First-principles data

| compound | symmetry | method | mean atomic volume [Å^3/atom] |
|---|---|---|---|
| Ni<sub>9</sub>V<sub>2</sub>O<sub>12</sub> | C2/m | r²SCAN+U | 9.5 |